Computed values

| crystal | space group | functional | mean linear thermal expansion coefficient at 300 K [10⁻⁶/K] | mean Grüneisen parameter at 300 K | heat capacity at constant pressure at 300 K [J/(mol K)] | entropy at 298.15 K [J/(mol K)] |
|---|---|---|---|---|---|---|
| cubic ordered TiPtSi₀.₇₅Ge₀.₂₅ | #215 | PET-OMAD-S (machine-learned potential) | 6.963 | 1.597 | 67.98 | 83.01 |